| Formula | Symmetry | Functional | Result |
|---|---|---|---|
| ScAlO3 | Pm-3m | MACE-MPA-0 (machine-learned potential) | unit cell volume 47.93 Å³; number of formula units Z 1; volume per atom 9.586 Å³ |
| InScAsI | P-6m2 | vdW-DF-C09 | unit cell volume 247.3 Å³; number of formula units Z 2 |
| Sr12LaCu12Sc11Se36 | C2/m | r2SCAN meta-GGA | unit cell volume 3318 Å³; number of formula units Z 2 |
| intermetallic BaMg | P4/mmm | MS1 | unit cell volume (Z = 1) 83.47 Å³ |
| Cu2CdGeS2Se2 | Fmm2 | PET-OMat-S (machine-learned potential) | unit cell volume 704.1 Å³; number of atoms in the cell 32; volume per atom 22.00 Å³ |
| calcium iron antimonide (CaFe4Sb12) | Im-3 | GGA-PBEsol | unit cell volume (Z = 2) 744.9 Å³ |
| scandium zinc aluminum silicide (Sc3ZnAl3Si2) | P-62m | r2SCAN meta-GGA | unit cell volume 154.1 Å³; number of formula units Z 1 |
| AgSbTe | C2/m | r2SCAN meta-GGA | unit cell volume (12 atoms) 349.6 Å³; volume per atom 29.13 Å³ |
| hafnium tantalum tin selenide (HfTaSnSe6) | P3m1 | vdW-DF2 | unit cell volume 250.4 Å³; number of formula units Z 1 |
| HgS | P63mc | r2SCAN meta-GGA | unit cell volume (16 atoms) 418.9 Å³; volume per atom 26.18 Å³ |
| aluminum yttrium oxide (AlYO3) | P21/m | GGA-PBEsol | unit cell volume (Z = 2) 136.3 Å³; volume per atom 13.63 Å³ |
| Ta2V2Si4AsP3 | I4mm | GAM | unit cell volume 318.4 Å³; number of formula units Z 2 |
| iridium trisilicide (IrSi3) | P63mc | BEEF-vdW | unit cell volume 126.9 Å³; number of formula units Z 2 |
| Zr2CoCuGe2 | P3m1 | r2SCAN meta-GGA | unit cell volume (6 atoms) 96.24 Å³; volume per atom 16.04 Å³ |
| HfWSe4 | Pc | PET-MAD-S 1.6 (machine-learned potential) | unit cell volume (12 atoms) 264.7 Å³; volume per atom 22.06 Å³ |
| zirconium niobium antimonide (ZrNbSb) | I4/mmm | PET-MAD-S 1.6 (machine-learned potential) | unit cell volume 253.4 Å³; number of atoms in the cell 12 |
| Ga6AsSb5 | C222 | PET-MAD-S 1.6 (machine-learned potential) | unit cell volume (Z = 2) 667.8 Å³; volume per atom 27.83 Å³ |
| La4GeP2Se | Cmmm | r2SCAN meta-GGA | unit cell volume 463.0 Å³; number of atoms in the cell 16; volume per atom 28.93 Å³ |
| silver selenide (AgSe) | F-43m | PET-OMat-S (machine-learned potential) | unit cell volume 212.4 Å³; number of formula units Z 4; volume per atom 26.55 Å³ |
| ordered Ba0.5Sr0.5PtGe3 | Amm2 | r2SCAN+SOC | unit cell volume (20 atoms) 422.3 Å³ |
| scandium zirconium niobium nitride (Sc2ZrNbN4) | R-3m | r2SCAN meta-GGA | unit cell volume (hexagonal axes) 271.2 Å³; number of formula units Z 3 |
| intermetallic Y3Ir4Zn7 | Immm | r2SCAN meta-GGA | unit cell volume (28 atoms) 493.1 Å³; volume per atom 17.61 Å³ |
| thorium dodecaboride (ThB12) | Fm-3m | GGA-PBEsol | unit cell volume (Z = 4) 432.1 Å³ |
| copper cobalt selenide (CuCoSe2) | I-42d | r2SCAN+rVV10 | unit cell volume (Z = 4) 319.7 Å³ |
| RbLi2InBr4Cl2 | P-1 | GGA-PBEsol | unit cell volume 302.5 Å³; number of atoms in the cell 10; volume per atom 30.25 Å³ |
| Y3TaInAlSi4 | Pm | r2SCAN meta-GGA | unit cell volume (10 atoms) 196.9 Å³; volume per atom 19.69 Å³ |
| gallium titanium oxide (GaTi3O8) | P-1 | r2SCAN+U | unit cell volume (24 atoms) 248.2 Å³ |
| Ni5Ag3 | Pmm2 | r2SCAN meta-GGA | unit cell volume 104.8 Å³; number of atoms in the cell 8 |
| Sb4TeSe5 | Cm | r2SCAN+D3(BJ) | unit cell volume 562.4 Å³; number of formula units Z 2 |
| zirconium(III) chloride (ZrCl3) | P63/mcm | PET-OMATPES (a learned potential that was trained on r2SCAN), at its own relaxed structure and not DFT's | unit cell volume (8 atoms) 226.7 Å³; volume per atom 28.34 Å³ |
| ordered In0.5Sc0.5N | P3m1 | r2SCAN meta-GGA | unit cell volume (4 atoms) 59.68 Å³ |
| Al3PAs2 | Pmm2 | GGA-PBEsol | unit cell volume (12 atoms) 264.1 Å³; volume per atom 22.01 Å³ |